{"formula": "LuZr2B6", "sg": "R-3m", "xc": "PET-OMAD-S (machine-learned potential)", "unit cell volume (hexagonal axes) [Å³]": 276.3, "number of formula units Z": 3, "volume per atom [Å³]": 10.23}
{"formula": "SrIn", "sg": "Fdd2", "xc": "r2SCAN meta-GGA", "unit cell volume (Z = 32) [Å³]": 2202, "volume per atom [Å³]": 34.40}
{"formula": "Mn2RhGe", "sg": "P4/mmm", "xc": "HSE06 hybrid DFT", "unit cell volume (4 atoms) [Å³]": 59.13, "volume per atom [Å³]": 14.78}
{"formula": "HfZrCo4", "sg": "F-43m", "xc": "r2SCAN meta-GGA", "unit cell volume [Å³]": 317.2, "number of formula units Z": 4}
{"formula": "GaAlO3", "sg": "R3c", "xc": "RPBE+D3", "volume of the unit cell (hexagonal axes) [Å³]": 284.7, "number of atoms in the cell": 30}
{"formula": "MgFeRuSi", "sg": "F-43m", "xc": "r2SCAN meta-GGA", "unit cell volume (Z = 4) [Å³]": 205.6}
{"formula": "K2OsTaO6", "sg": "P4/mmm", "xc": "r2SCAN meta-GGA", "cell volume (Z = 1) [Å³]": 122.3}
{"formula": "LiAg2SO4F", "sg": "P-42m", "xc": "BLYP", "volume of the unit cell (Z = 1) [Å³]": 126.6}
{"formula": "Ba2Fe4Cr2O11", "sg": "R32", "xc": "r2SCAN+U", "volume of the conventional unit cell (hexagonal axes) [Å³]": 1613, "number of atoms in the cell": 114}
{"formula": "Cs2TeO3", "sg": "P321", "xc": "r2SCAN meta-GGA", "volume of the conventional unit cell [Å³]": 319.7, "number of atoms in the cell": 12, "volume per atom [Å³]": 26.64}
{"formula": "K2NiF4-type Ba2ZrS4", "xc": "HSEsol", "volume of the unit cell [Å³]": 378.7, "number of atoms in the cell": 14}
{"formula": "CdHg3Pb2Si2P8", "sg": "C2", "xc": "DFT (PBEsol)", "unit-cell volume [Å³]": 758.8, "number of formula units Z": 2}